orthorhombic Pd6Au5S (Immm, no. 71) was studied in r2SCAN meta-GGA, where its energy above the ground-state hull equals 56 meV per atom, its cohesive energy per atom equals 3.84 eV per atom, its DOS(E_F) equals 0.37 per eV per atom, its unrenormalised electronic heat capacity coefficient equals 10.6 mJ/(mol K²), its calculated density equals 14.27 g/cm3 and its formation energy per atom including spin-orbit coupling equals -0.115 eV per atom. Within PBEsol+DMFT, trigonal CoPt (P-3m1, no. 164) is found to have a Sommerfeld coefficient of 43.40 mJ/(mol K²). Within r²SCAN+U, rhombohedral EuPuF6 (R-3m, no. 166) is found to have an energy above the ground-state hull of 121 meV per atom, a DOS(E_F) of 1.02 per eV per atom, an unrenormalised electronic heat capacity coefficient of 19.20 mJ/(mol K²) and a calculated density of 4.53 g/cm3. Within r2SCAN meta-GGA, monoclinic Ca3Au4Si2 (C2/m, no. 12) is found to have an energy above the ground-state hull of 37 meV per atom, a cohesive energy per atom of 3.98 eV per atom, a DOS(E_F) of 0.41 per eV per atom, an unrenormalised electronic heat capacity coefficient of 8.73 mJ/(mol K²), a calculated density of 8.02 g/cm3 and a formation energy per atom including spin-orbit coupling of -0.743 eV per atom. trigonal Ru3AgNi2 (P3m1, no. 156) was studied in PBEsol+DMFT, where its Sommerfeld coefficient equals 22.752 mJ/(mol K²). tetragonal La2Ni3PdGe4 (P-4m2, no. 115) was studied in r2SCAN meta-GGA, where its energy above the ground-state hull equals 10 meV per atom, its cohesive energy per atom equals 4.89 eV per atom, its DOS(E_F) equals 0.60 per eV per atom, its unrenormalised electronic heat capacity coefficient equals 14.2 mJ/(mol K²) and its calculated density equals 8.02 g/cm3. Within r²SCAN+rVV10, orthorhombic Y5NiSb2 (Pnma, no. 62) is found to have an energy above the ground-state hull of 0.0 meV per atom, a cohesive energy per atom of 4.88 eV per atom, a DOS(E_F) of 0.53 per eV per atom, an unrenormalised electronic heat capacity coefficient of 9.92 mJ/(mol K²), a calculated density of 5.87 g/cm3 and a formation energy per atom including spin-orbit coupling of -0.856 eV per atom. amorphous Ge12As7S81 was studied in r²SCAN+rVV10 (remark: a learned potential made the glass), where its phonon entropy at 300 K equals 3.86 k_B per atom and its zero-point energy equals 42.3 meV per atom. Co2AlSi (P4/mmm) was studied in PBEsol+DMFT, where its Sommerfeld coefficient equals 5.680 mJ/(mol K²). Within PBEsol+DMFT, tetragonal FeHf2Ga2 (P4/mbm, no. 127) is found to have a Sommerfeld coefficient of 27.960 mJ/(mol K²). Within r2SCAN meta-GGA, SrSm2Al2O7 (I4/mmm) is found to have a C_v(50 K) of 32 J/(mol K), a C_v(100 K) of 90 J/(mol K), a C_v(200 K) of 179 J/(mol K), a C_v(298 K) of 227 J/(mol K), a C_v(600 K) of 277 J/(mol K) and a C_v(1000 K) of 290 J/(mol K). tetragonal NbP (I4_1md, no. 109) was studied in r2SCAN meta-GGA, where its mass-specific heat capacity at 300 K equals 0.351 J/g·K and its electronic part of the specific heat equals 0.2 J/(mol K).